Simulation summary

monoclinic Na2YBiO4 (space group No. 10)
functional: LDA
volume of the unit cell: 110.4 Å³
number of formula units Z: 1

CuGePSe (space group R3m)
functional: r2SCAN
unit cell volume (hexagonal axes, 12 atoms): 244.1 Å³

hexagonal V4InGaC2 (space group No. 187)
functional: HSE06
unit cell volume (8 atoms): 98.34 Å³
volume per atom: 12.29 Å³

tetragonal Al4PAs3 (space group No. 115)
functional: r2SCAN
cell volume V: 177.9 Å³
number of formula units Z: 1

tetragonal ScTiP2 (space group No. 141)
functional: r²SCAN+SOC
unit-cell volume (Z = 4): 271.6 Å³
volume per atom: 16.98 Å³

tetragonal HfZrSe4 (space group No. 88)
functional: PBEsol
volume of the unit cell: 558.2 Å³
number of formula units Z: 4

tetragonal YZrAg4 (space group No. 123)
functional: r2SCAN
cell volume V (Z = 1): 119.9 Å³

cubic BaSrGa4 (space group No. 216)
functional: r2SCAN
conventional cell volume: 571.9 Å³
number of atoms in the cell: 24

orthorhombic Ba2PdGe (space group No. 38)
functional: r²SCAN+SOC
cell volume (8 atoms): 259.6 Å³
volume per atom: 32.45 Å³

monoclinic KRbAuBr3I (space group No. 6)
functional: r2SCAN
unit cell volume: 265.6 Å³
number of atoms in the cell: 7

orthorhombic CuNb2S4 (space group No. 26)
functional: PBE
unit-cell volume: 259.7 Å³
number of formula units Z: 2

ScGa2Al3N6 (space group Cm)
functional: PET-MAD-S 1.6 (machine-learned potential)
conventional cell volume: 272.9 Å³
number of atoms in the cell: 24
volume per atom: 11.37 Å³